DFT results

| Crystal | Symmetry | Theory | Center of gravity of the occupied Rh d-projected DOS [eV] |
|---|---|---|---|
| RhCrTa2 | Fm-3m, no. 225 | r2SCAN | -4.18 |